Simulation summary

[r2SCAN + spin-orbit coupling] ordered Mg0.5Hg0.25Zn0.25Se in I-42m: thermoelectric power of the undoped crystal parallel to the a axis at 900 K = -632 μV/K, Seebeck tensor component Scc at 900 K without doping = -619 μV/K
[r2SCAN + spin-orbit coupling] Sn3TeSeS in P21/m (remark: The undoped crystal's own electrons and holes change the coefficient by 10 μV/K or more up to 10¹⁹ per cm³ at 600 K and up to 10¹⁹ at 900 K, and the second set's often at heavier doping and lower temperature too. Those values, of which some even have their sign reversed, hang on the gap, and on giving electrons and holes the same relaxation time. r2SCAN usually makes a gap too narrow. HSE06 gives these bands a gap of 0.54 eV): Seebeck coefficient S of the undoped material in its most conductive direction at room temperature = 159 μV/K, Seebeck coefficient S of the undoped material in its most conductive direction at 600 K = 29 μV/K, zero-doping Seebeck coefficient at room temperature in the second most conductive principal direction = -137 μV/K, zero-doping Seebeck coefficient at 600 K in the second most conductive principal direction = -155 μV/K, zero-doping Seebeck coefficient at 900 K in the second most conductive principal direction = -154 μV/K
[r2SCAN + spin-orbit coupling] ZrTe3 (zirconium tritelluride) in P21/m (remark: The undoped crystal's own electrons and holes change the coefficient by 10 μV/K or more up to 10²¹ per cm³ at 300 K, up to 10²¹ at 600 K and up to 10²¹ at 900 K, and the second set's often at heavier doping and lower temperature too. Those values, of which some even have their sign reversed, hang on the overlap, and on giving electrons and holes the same relaxation time. r2SCAN can close a real gap. HSE06 gives these bands no gap): undoped Seebeck coefficient at room temperature = -19 μV/K, undoped Seebeck coefficient at 600 K = -35 μV/K, undoped Seebeck coefficient at 900 K = -46 μV/K
[r2SCAN + spin-orbit coupling] InBi3Ag4S8 in R-3m (remark: The undoped crystal's own electrons and holes change the coefficient by 10 μV/K or more up to 10²⁰ per cm³ at 300 K, up to 10²¹ at 600 K and up to 10²¹ at 900 K, and the second set's often at heavier doping and lower temperature too. Those values hang on the overlap, and on giving electrons and holes the same relaxation time. r2SCAN can close a real gap. HSE06 gives these bands a gap of 0.06 eV): undoped Seebeck coefficient at room temperature = 41 μV/K, undoped Seebeck coefficient at 600 K = 50 μV/K, undoped Seebeck coefficient at 900 K = 51 μV/K